Calculated properties

| compound | symmetry | method | theoretical energy gap [eV] |
|---|---|---|---|
| TiNbCAs | P-6m2 | DFT-r2SCAN | 0.0 |
| orthorhombic Ta2Rb4S11 | Pca21, No. 29 | r2SCAN+rVV10 | 1.9 |
| monoclinic Ti2ZnCaO6 | C2/c, No. 15 | DFT-HSE06 | 5.2 |
| hexagonal Zr2BTe | P63/mmc, No. 194 | r2SCAN+SOC | 0.0 |